formula	space group	method	result
Be2CdZn2S5	R3m	SevenNet-l3i5 (machine-learned potential)	unit-cell volume (hexagonal axes) 566.4 Å³; number of atoms in the cell 30
RuPd8	I4/mmm	GGA-PBEsol	conventional cell volume 260.5 Å³; number of atoms in the cell 18; volume per atom 14.47 Å³
Al₂Mo₅	C2/m	r²SCAN	cell volume (14 atoms) 216.2 Å³
NaAlSnO₄	I-4	TM	unit cell volume (Z = 2) 213.2 Å³; volume per atom 15.23 Å³
zinc-blende aluminum monophosphide	-	GGA-PBEsol	volume of the conventional unit cell 163.8 Å³; number of formula units Z 4; volume per atom 20.47 Å³
vanadium trichloride	R-3	r²SCAN+D4	volume of the unit cell (hexagonal axes) 563.3 Å³; number of formula units Z 6; volume per atom 23.47 Å³
Rb3LuBr5Cl	P1	GGA-PBEsol	unit cell volume 377.4 Å³; number of formula units Z 1; volume per atom 37.74 Å³
TbAlH₆	R-3	r²SCAN	cell volume V (hexagonal axes) 201.1 Å³; number of atoms in the cell 24; volume per atom 8.380 Å³
HfNi3Au2	Pmn21	r²SCAN	volume of the conventional unit cell 169.9 Å³; number of formula units Z 2
Na₆CTe	Pmmm	PET-OMAD-S (machine-learned potential)	volume of the conventional unit cell 253.2 Å³; number of atoms in the cell 8
AgCuAu₂	Pmm2	r²SCAN+rVV10	unit-cell volume 63.26 Å³; number of formula units Z 1
AuAg4	R-3m	GGA-PBE	volume of the conventional unit cell (hexagonal axes, 15 atoms) 266.7 Å³
SrAu4Sb4	I4/m	PET-OMAD-S (machine-learned potential)	unit-cell volume (18 atoms) 444.4 Å³
CaPdPb	P-62m	r²SCAN	unit cell volume 209.9 Å³; number of formula units Z 3
rock-salt titanium(III) nitride	-	GGA-PBEsol	volume of the unit cell (Z = 4) 74.30 Å³
L12 Pt₃Ag	-	r²SCAN+rVV10	volume of the unit cell (Z = 1) 61.64 Å³